Calculated properties

HSE06 hybrid DFT gives an Al_Ti center in tetragonal Hf₃TiO₈ in I4̄2m, tetragonal a (+3/+1) level relative to the valence band maximum of 0.99 eV, a (+3/+1) level's depth below the conduction band minimum of 4.17 eV, a (+1/−1) level relative to the valence band maximum of 1.09 eV and a (+1/−1) level's depth below the conduction band minimum of 4.07 eV.
DD-RSH-CAM gives a Si_Al center in monoclinic Cu₂Al₂TeSe₃ in C2, monoclinic a (+1/0) level relative to the valence band maximum of 1.94 eV, a (+1/0) level's depth below the conduction band minimum of 0.76 eV, a (0/−1) level relative to the valence band maximum of 2.03 eV and a (0/−1) level's depth below the conduction band minimum of 0.67 eV.
HSE06 hybrid DFT predicts that a Si_B center in rhombohedral BaAl₂O(BO₃)₂ in R32, rhombohedral has a (+1/0) level relative to the valence band maximum of 3.30 eV, a (+1/0) level's depth below the conduction band minimum of 3.08 eV, a (0/−1) level relative to the valence band maximum of 4.57 eV and a (0/−1) level's depth below the conduction band minimum of 1.82 eV.
HSE06 hybrid DFT gives a Vac_N center in monoclinic ScWN₃ in P2₁/m, monoclinic (site 2e at 0.78 0.25 0.76) (remark: further charges may be stable) a (+3/+2) level relative to the valence band maximum of 1.70 eV, a (+3/+2) level's depth below the conduction band minimum of 0.89 eV, a (+2/+1) level relative to the valence band maximum of 1.89 eV and a (+2/+1) level's depth below the conduction band minimum of 0.70 eV.
r2SCAN with HSE06 band edges gives O vacancy in Lu4Zr3O12 in P1 (site 1a at 0.57 0.12 0.46) (remark: further charges may be stable) a (+2/+1) level relative to the valence band maximum of 3.77 eV, a (+2/+1) level's depth below the conduction band minimum of 2.18 eV, a (+1/0) level relative to the valence band maximum of 4.20 eV, a (+1/0) level's depth below the conduction band minimum of 1.76 eV, a (0/−1) level relative to the valence band maximum of 5.00 eV and a (0/−1) level's depth below the conduction band minimum of 0.96 eV.
HSE06 hybrid DFT gives a Li_Mg center in tetragonal Mg₂HgCdSe₄ in I4̄2m, tetragonal a (+1/−1) level relative to the valence band maximum of 0.42 eV and a (+1/−1) level's depth below the conduction band minimum of 1.56 eV.
HSE06 hybrid DFT predicts that Zn on Ga's site in β-Ga2O3 in C2/m has a (+1/0) level relative to the valence band maximum of 0.67 eV, a (+1/0) level's depth below the conduction band minimum of 3.51 eV, a (0/−1) level relative to the valence band maximum of 0.98 eV and a (0/−1) level's depth below the conduction band minimum of 3.21 eV. In the lab, Ga2O3 (β, C2/m) shows a defect level above the valence band of 0.79 eV (film, for Zn, deep acceptor, Zn on Ga site, Mg-Zn co-doped, optical absorption).
r2SCAN meta-GGA gives the S_O-W_Hf associate in baddeleyite-type hafnium oxide (remark: S_O–W_Hf(+8) may not be converged; S_O–W_Hf(+6) may not be converged; the host may rearrange around S_O–W_Hf(+6); the host may rearrange around S_O–W_Hf(+8); a level of S_O–W_Hf may be missing) a (+8/+6) level relative to the valence band maximum of -0.09 eV.
HSE06 hybrid DFT predicts that an In_Zn center in rhombohedral indium gallium zinc oxide in R3m, rhombohedral (remark: further charges may be stable) has a (+1/0) level relative to the valence band maximum of 3.00 eV and a (+1/0) level's depth below the conduction band minimum of 0.03 eV.
r2SCAN with HSE06 band edges gives F on Se's site in RuAsSe in P21 (site 2a at 0.35 0.88 0.88) a (+1/0) level relative to the valence band maximum of 0.87 eV, a (+1/0) level's depth below the conduction band minimum of 0.82 eV, a (0/−1) level relative to the valence band maximum of 0.95 eV and a (0/−1) level's depth below the conduction band minimum of 0.74 eV.
r2SCAN+rVV10 with HSE06 band edges predicts that a Hᵢ center in orthorhombic palladium disulfide has a (+1/−1) level relative to the valence band maximum of 0.42 eV and a (+1/−1) level's depth below the conduction band minimum of 0.43 eV.
HSE06 hybrid DFT predicts that an As_S center in orthorhombic ScAsS₃ in Pnma, orthorhombic (site 4c at 0.3 0.25 0.21) has a (+1/0) level relative to the valence band maximum of 0.80 eV, a (+1/0) level's depth below the conduction band minimum of 0.79 eV, a (0/−1) level relative to the valence band maximum of 1.04 eV and a (0/−1) level's depth below the conduction band minimum of 0.55 eV.
HSE06 hybrid DFT predicts that C on O's site next to interstitial F in monoclinic ZrO2 in P21/c (remark: C_O–F_i(+2) can rearrange into a lower defect; C_O–F_i(0) can rearrange into a lower defect; the host may rearrange around C_O–F_i(0); C_O–F_i can rearrange into a lower defect) has a (+2/0) level relative to the valence band maximum of 3.03 eV and a (+2/0) level's depth below the conduction band minimum of 2.18 eV.
HSE06 hybrid DFT predicts that a Sn_Sb center in cubic ZrRhSb in F4̄3m, cubic has a (0/−1) level relative to the valence band maximum of 0.03 eV and a (0/−1) level's depth below the conduction band minimum of 1.51 eV.
r2SCAN+rVV10 with HSE06 band edges gives a Hᵢ center in rhombohedral thallium bismuth sulfide in R3̄m, rhombohedral (remark: further charges may be stable) a (+1/−1) level relative to the valence band maximum of 0.78 eV and a (+1/−1) level's depth below the conduction band minimum of 0.05 eV.
r2SCAN+rVV10 with HSE06 band edges gives La vacancy in LaSe2 in P21/c (remark: further charges may be stable) a (0/−1) level relative to the valence band maximum of 0.01 eV, a (0/−1) level's depth below the conduction band minimum of 0.67 eV, a (−1/−2) level relative to the valence band maximum of 0.03 eV, a (−1/−2) level's depth below the conduction band minimum of 0.65 eV, a (−2/−3) level relative to the valence band maximum of 0.06 eV and a (−2/−3) level's depth below the conduction band minimum of 0.62 eV.
r2SCAN meta-GGA gives the P_Te-P_Te associate in zinc-blende cadmium telluride (remark: a lower state of P_Te–P_Te(+1) may be missing) a (+2/+1) level relative to the valence band maximum of -0.19 eV and a (+1/−2) level relative to the valence band maximum of 0.22 eV.
DD-RSH-CAM predicts that Br vacancy in CuAlBr4 in P-42c has a (+1/0) level relative to the valence band maximum of 3.28 eV, a (+1/0) level's depth below the conduction band minimum of 2.83 eV, a (0/−1) level relative to the valence band maximum of 3.35 eV and a (0/−1) level's depth below the conduction band minimum of 2.77 eV.
DD-RSH-CAM gives an Al_Mg center in trigonal MgZnSe₂ in P3m1, trigonal a (+1/0) level relative to the valence band maximum of 3.56 eV and a (+1/0) level's depth below the conduction band minimum of 0.04 eV.
DD-RSH-CAM predicts that a Vac_S center in hexagonal KAg₅S₃ in P6̄2c, hexagonal (site 6h at 0.09 0.87 0.25) (remark: further charges may be stable) has a (+2/+1) level relative to the valence band maximum of 0.04 eV, a (+2/+1) level's depth below the conduction band minimum of 1.77 eV, a (+1/0) level relative to the valence band maximum of 0.62 eV and a (+1/0) level's depth below the conduction band minimum of 1.19 eV.
r2SCAN with HSE06 band edges predicts that a Mn_Ga center in chalcopyrite InGaP₂ in I4̄2d, tetragonal (remark: further charges may be stable) has a (0/−1) level relative to the valence band maximum of 0.68 eV and a (0/−1) level's depth below the conduction band minimum of 1.29 eV.
HSE06 hybrid DFT gives a Cu_Nb center in orthorhombic CuNbS₃ in Pnma, orthorhombic (remark: further charges may be stable) a (+1/0) level relative to the valence band maximum of 0.24 eV, a (+1/0) level's depth below the conduction band minimum of 0.78 eV, a (0/−2) level relative to the valence band maximum of 0.89 eV, a (0/−2) level's depth below the conduction band minimum of 0.13 eV, a (−2/−3) level relative to the valence band maximum of 0.90 eV and a (−2/−3) level's depth below the conduction band minimum of 0.11 eV.
r2SCAN+rVV10 with HSE06 band edges predicts that interstitial H in InAlAs2 in R3m has a (+1/−1) level relative to the valence band maximum of 0.53 eV and a (+1/−1) level's depth below the conduction band minimum of 0.85 eV.
DD-RSH-CAM predicts that interstitial H in Y2ScN3 in P-3m1 has a (+1/0) level relative to the valence band maximum of 0.99 eV and a (+1/0) level's depth below the conduction band minimum of 0.00 eV.
HSE06 hybrid DFT predicts that a Vac_O center in monoclinic Ca₄Al₂Si₂O₁₁ in C2, monoclinic (site 4c at 0.22 0.23 0.99) (remark: further charges may be stable) has a (+2/+1) level relative to the valence band maximum of 3.70 eV, a (+2/+1) level's depth below the conduction band minimum of 2.87 eV, a (+1/0) level relative to the valence band maximum of 4.16 eV and a (+1/0) level's depth below the conduction band minimum of 2.41 eV.
r2SCAN with HSE06 band edges predicts that Si on Ga's site in BaGa4O7 in Pmn21 (site 4b at 0.12 0.68 0.5) has a (+1/0) level relative to the valence band maximum of 4.55 eV and a (+1/0) level's depth below the conduction band minimum of 0.03 eV.
HSE06 hybrid DFT predicts that a Geᵢ center in cubic Na₈GeAs₄ in Fd3̄m, cubic has a (+2/+1) level relative to the valence band maximum of 0.62 eV, a (+2/+1) level's depth below the conduction band minimum of 0.08 eV, a (+1/0) level relative to the valence band maximum of 0.68 eV and a (+1/0) level's depth below the conduction band minimum of 0.02 eV.
HSE06 hybrid DFT predicts that a N_O center in monoclinic lithium hafnate in C2/c, monoclinic (site 4c at 0.25 0.25 0) (remark: further charges may be stable) has a (+3/+2) level relative to the valence band maximum of 1.29 eV, a (+3/+2) level's depth below the conduction band minimum of 4.73 eV, a (+2/0) level relative to the valence band maximum of 1.58 eV, a (+2/0) level's depth below the conduction band minimum of 4.43 eV, a (0/−1) level relative to the valence band maximum of 2.07 eV and a (0/−1) level's depth below the conduction band minimum of 3.95 eV.
DD-RSH-CAM gives Ni on Li's site in LiAlSi2O6 in C2/c a (+3/+1) level relative to the valence band maximum of 0.63 eV, a (+3/+1) level's depth below the conduction band minimum of 9.34 eV, a (+1/0) level relative to the valence band maximum of 7.28 eV and a (+1/0) level's depth below the conduction band minimum of 2.69 eV.
r2SCAN with HSE06 band edges gives a Gd_Ba center in orthorhombic Ba₂Sn in Pnma, orthorhombic (site 4c at 0.15 0.25 0.58) (remark: further charges may be stable; 4f levels left out) a (+1/0) level relative to the valence band maximum of 0.36 eV and a (+1/0) level's depth below the conduction band minimum of 0.01 eV.
r2SCAN with HSE06 band edges gives a Hᵢ center in monoclinic Bi₄V₂O₁₁ in Cm, monoclinic (remark: further charges may be stable; The perfect crystal gains by a distortion that a defect or a carrier set off in another calculation, so it is probably unstable at 0 K, and these numbers are for the undistorted form) a (+1/0) level relative to the valence band maximum of 2.79 eV and a (+1/0) level's depth below the conduction band minimum of 0.91 eV.
r2SCAN with HSE06 band edges predicts that a Vac_Sr center in monoclinic Sr₂NbN₃ in C2/c, monoclinic (site 8f at 0.24 0.2 0.86) (remark: further charges may be stable) has a (0/−2) level relative to the valence band maximum of 1.13 eV and a (0/−2) level's depth below the conduction band minimum of 2.23 eV.